- ZnIr<sub>2</sub>La<sub>4</sub> in Cm: r2SCAN meta-GGA bulk modulus K 48 GPa
- AlZnMg in Pnma: r2SCAN meta-GGA real dielectric function ε<sub>1</sub>(633 nm) -12, absorptive part ε<sub>2</sub> of the complex permittivity for 633 nm light 34
- PdSe<sub>6</sub>I<sub>2</sub> in P-1: optB86b-vdW total magnetic moment per atom 0.0 μB per atom
- CrLaPoO<sub>6</sub> in P-31c: r2SCAN meta-GGA E above hull 137 meV/atom, cohesive energy (E<sub>coh</sub>) 5.07 eV per atom, ρ<sub>calc</sub> 6.50 g/cc, DFT+SOC formation energy -2.035 eV per atom
- YCuSnS3 in Pnma: r2SCAN meta-GGA E above hull 46 meV/atom, cohesive energy (E<sub>coh</sub>) 4.55 eV per atom, ρ<sub>calc</sub> 4.78 g/cc, DFT+SOC formation energy -1.184 eV per atom
- Pt2CuSi in Fmmm: PET-OMat-S (machine-learned potential) min. optical phonon freq. at Γ (imag. as negative) 17.32 cm⁻¹
- C3IN in P21/m, at 1.5 GPa: rVV10 volume 19 A^3/atom
- AgMg<sub>3</sub>C<sub>4</sub>O<sub>12</sub> in C2: r2SCAN meta-GGA Ag phonon band center 112 cm⁻¹, Mg phonon band center 311 cm⁻¹, C phonon band center 1010 cm⁻¹, O phonon band center 526 cm⁻¹
- AlGa<sub>3</sub>As<sub>3</sub>P in R3m: DFT (PBEsol) min. optical phonon freq. at Γ (imag. as negative) 51.87 cm⁻¹, isotropic average of the lattice thermal conductivity tensor at 300 K 28.08 W/mK, in-plane (⊥ c) lattice thermal conductivity at 300 K 31.92 W/mK, directionally averaged lattice thermal conductivity at 300 K without isotope scattering 28.58 W/mK
- Ba3InRhO6 in R-3c, at 600 K: r2SCAN meta-GGA lattice component of thermal conductivity (κ<sub>l</sub>) 3.0 W/mK, isotopically pure κ<sub>ph</sub> 3.0 W/mK, polycrystalline lattice thermal conductivity (100 nm grain size) 2.4 W/mK, lattice thermal diffusivity 1.2 mm²/s, volumetric heat capacity at constant volume 2.51 MJ/(m³ K), heat-capacity-weighted mean anharmonic linewidth relative to frequency (%) 4.2
- Al<sub>11</sub>Cu<sub>5</sub> in P4mm, Cd substituting for Al (Cd<sub>Al</sub>) (site 7 of 7), 4.55% Cd doping: r²SCAN+rVV10 average DOS within approximately ±0.4 eV of the Fermi level 0.327 states/eV per atom
- InBi on an AlGaAs<sub>2</sub>(001) substrate: r2SCAN meta-GGA interface energy E<sub>int</sub> 0.42 J m-2
- NH<sub>4</sub>BAsO<sub>4</sub>F in Cc: r²SCAN and r²SCAN+rVV10 (remark: signs depend on the cell's orientation) lattice-mediated part of the Pockels coefficient r<sub>31</sub> 1.40 pm/V, lattice-mediated part of the Pockels coefficient r<sub>42</sub> 0.90 pm/V, lattice-mediated part of the Pockels coefficient r<sub>33</sub> -1.51 pm/V, lattice-mediated part of the Pockels coefficient r<sub>53</sub> 0.79 pm/V, lattice-mediated part of the Pockels coefficient r<sub>21</sub> -0.39 pm/V, lattice-mediated part of the Pockels coefficient r<sub>62</sub> -0.25 pm/V
- CsOsWO6 in Imma: r²SCAN shifted to the HSE06 gap theoretical blueshift of the absorption onset from the bandgap 0.40 eV, direct absorption onset at α = 10 μm⁻¹ 2.30 eV, 589 nm absorption coefficient due to k-conserving transitions 0.28 per μm, photovoltaic efficiency limit of a 0.5 μm film from direct optical transitions 15.5 %
- Tl5PS4F2 in Amm2: r²SCAN+rVV10 ΔE(VB1–VB2) 0.24 eV
- HgCuLi<sub>2</sub>Cl<sub>6</sub> in P1: r²SCAN shifted to the HSE06 gap long-wavelength index of refraction 1.86, electronic part of the relative permittivity (ε<sub>el</sub>) 3.46, index of refraction at 589 nm 1.93, optical birefringence (λ → ∞) 0.157, birefringence at 589 nm 0.198, V<sub>d</sub> 12